monoclinic GeIrTe (P21/c) by r2SCAN => electron mass (at 3° from [10−1]) 0.42 m_e, electron mass (along b) 0.43 m_e, electron mass (at 3° from [101]) 0.75 m_e
cubic ZnNi6Pr12 (Im-3) by r2SCAN (remark: 4f moments left out) => net moment 0.00 μB/atom
rhombohedral Sr7HfB6O18 (R-3) by r2SCAN => field gradient Vzz (Hf) 10.5 ×10²¹ V/m², field gradient's asymmetry (Hf) 0.00, quadrupole coupling size (Hf) 856 MHz, highest NQR line (Hf) 183 MHz, field gradient Vzz (B) 2.65 ×10²¹ V/m², field gradient's asymmetry (B) 0.38
rhombohedral Ni2Co2Ru (R-3m) by PBEsol => bulk modulus 251 GPa
BaRhPtIn2 (P4/nmm) by r2SCAN => mean Bader basin volume (Ba) 25.9 Å³, mean Bader basin volume (Rh) 23.2 Å³, mean Bader basin volume (Pt) 29.7 Å³, mean Bader basin volume (In) 20.6 Å³
orthorhombic AlCaB4 (Cmmm) by r2SCAN => volume 10.2 Å³/atom
TaVCu6Zn4 (I4/mmm), at 5 GPa by MACE-MPA-0 (machine-learned potential) => lowest optical phonon at the zone centre (negative if imaginary) 83.02 cm⁻¹
tetragonal Pr3Si2 (P4/mbm) by r2SCAN => elastic constant (C11) 123 GPa, elastic constant (C12) 44.5 GPa, elastic constant (C13) 39.4 GPa, elastic constant (C33) 97.4 GPa, elastic constant (C44) 45.9 GPa, elastic constant (C66) 29.5 GPa
cubic CoLiC4O4 (P-43m) by r2SCAN => vibrational free energy (50 K) 99 meV/atom, vibrational free energy (100 K) 94 meV/atom, vibrational free energy (200 K) 78 meV/atom, vibrational free energy (298 K) 56 meV/atom, vibrational free energy (600 K) -45 meV/atom, vibrational free energy (1000 K) -229 meV/atom
tetragonal WPbF6 (I4/m) by r2SCAN => density of states within about 0.2 eV of the Fermi level 1.953 states/eV per atom
hexagonal VB2, 600 K by r2SCAN => cubic forces at classical thermal displacements percent of harmonic 18, four phonon percent of heat carrying phonons scattering 4, tunnelling percent of conductivity 0.00
rhombohedral C5N4 (R3c) by MACE-MPA-0+D3(BJ) (machine-learned potential) => lowest optical phonon at the zone centre (negative if imaginary) 54.35 cm⁻¹
tetragonal ordered MgZr0.5Ti0.5 (110) (P4mm), 4.2 Å thin film by r2SCAN => surface energy 1.27 J/m2
CrCoP2 (P21/m) by r2SCAN => field gradient Vzz (Cr) -2.28 ×10²¹ V/m², field gradient's asymmetry (Cr) 0.18, quadrupole coupling size (Cr) 8.28 MHz, highest NQR line (Cr) 4.16 MHz, field gradient Vzz (Co) 1.17 ×10²¹ V/m², field gradient's asymmetry (Co) 0.15
rhombohedral Al3CrZn2O8 (R-3m), neutral Al on the Zn site (Al_{Zn}), 28 atoms per supercell, pure elements as reference by LDA (remark: doubtful: it includes the strain energy of another functional's geometry) => defect formation energy -1.10 eV
cubic Ru7V (Fm-3m), in the unit cell of VNi7 by PBEsol => shear modulus (Hill average) 345.4 GPa, Young's modulus (Hill average) 910.5 GPa, elastic constant C11 1104 GPa, elastic constant C12 700.3 GPa, elastic constant C44 494.7 GPa, Poisson's ratio (Hill average) 0.318
monoclinic NaSbCO7S (P21) by r2SCAN => quadrupole coupling size (Sb) 536 MHz, highest NQR line (Sb) 157 MHz, field gradient Vzz (C) 2.55 ×10²¹ V/m², field gradient's asymmetry (C) 0.87, field gradient Vzz (S) -2.67 ×10²¹ V/m², field gradient's asymmetry (S) 0.32
perovskite HfBaS3 by r2SCAN with spin–orbit coupling => undoped Seebeck coefficient (a, 900 K) -647 μV/K, undoped Seebeck coefficient (b, 900 K) -683 μV/K, undoped Seebeck coefficient (c, 900 K) -638 μV/K
tetragonal SnGa3Zn4Sr2 (P-4m2) by r2SCAN => energy of formation -0.39 eV/atom
tetragonal Sr3Cl2F4 (P4/nmm) by r2SCAN+rVV10 => computed band gap 6.57 eV
hexagonal SnNi2Mg (P63/mmc) by r2SCAN => computed band gap with spin-orbit coupling 0.00 eV
rhombohedral SnNi2Ca (R-3m) by r2SCAN => field gradient Vzz (Ca) -3.76 ×10²¹ V/m², field gradient's asymmetry (Ca) 0.00, quadrupole coupling size (Ca) 3.71 MHz, highest NQR line (Ca) 0.795 MHz, field gradient Vzz (Ni) 3.36 ×10²¹ V/m², field gradient's asymmetry (Ni) 0.00
rhombohedral Pd3Te2 (R32) by PBEsol => energy of formation -0.39 eV/atom
NiGe on c-BN(001) by r2SCAN with HSE06 band edges (remark: this method failed its lab check) => electron barrier 3.39 eV, hole barrier 2.39 eV
rhombohedral MoHf2S6 (R-3), pressure: 2 GPa by PBEsol+DMFT => largest lasting moment of a d shell in the paramagnet 1.367 μB, largest instantaneous moment of a d shell 2.148 μB
amorphous Al50Si50 oxynitride with 19% N by r2SCAN+rVV10 (remark: a learned potential made the glass) => mean Born charge (Al) 2.79 e, mean Born charge (N) -2.10 e, mean Born charge (O) -1.80 e, mean Born charge (Si) 3.17 e
hexagonal VLiI3 (P63/mmc) by HSE06 (remark: not the ground state) => largest spin moment on one atom 2.802 μB
Sr2MgMoO6 (I4/m), (101) surface, ending in half a plane of Mg over O by r2SCAN => outer atoms move out from slab middle (Mg) -0.45 Å
BaTb2NiO5 (Immm) by HSE06 (remark: 4f moments left out) => sizes of the largest moments within atomic spheres (Ni) 1.63 μB
rhombohedral IrLa2Te (R3m) by r2SCAN+rVV10 => field gradient Vzz (Te) 9.55 ×10²¹ V/m², field gradient's asymmetry (Te) 0.00
FeNi2AuN (P4/mmm) by r2SCAN => volume 11.3 Å³/atom
a-SiO2/(Li,Ag)O_x/a-HfO2 (Li:Ag = 75:25 in the interlayer) by r2SCAN (remark: a learned potential made the glass) => threshold shift -0.920 V, added thickness 1.20 Å, energy per cation from its crystalline oxide -0.483 eV